DFT results

At the r2SCAN and r2SCAN+rVV10 level, tetragonal rubidium tetraphenylborate (C$_{24}$H$_{20}$BRb) (No. 121) (remark: signs depend on the cell's orientation) shows an electrooptic constant r$_{41}$ of -0.43 pm/V and an electrooptic constant r$_{63}$ of -0.30 pm/V. According to DFT (r2SCAN), sulvanite Cu3NbS4 (P-43m) (remark: signs depend on the cell's orientation) has an electrooptic constant r$_{41}$ of 0.73 pm/V.